Computed values

Mg2Zn2SnSiO8 [Imm2]
functional: rigid-ion Morse (force field)
volume of the conventional unit cell: 297.5 Å³
number of formula units Z: 2

fluorite-type AuGa2
functional: PET-OMat-S (machine-learned potential)
volume of the conventional unit cell (Z = 4): 238.0 Å³

trigonal MgSiN2 (magnesium silicon nitride) [P3m1]
functional: PET-OMat-S+D3(BJ) (machine-learned potential)
volume of the conventional unit cell (Z = 1): 43.18 Å³

rhombohedral NaYSSe [R3m]
functional: LDA
volume of the conventional unit cell (hexagonal axes): 272.2 Å³
number of formula units Z: 3
volume per atom: 22.68 Å³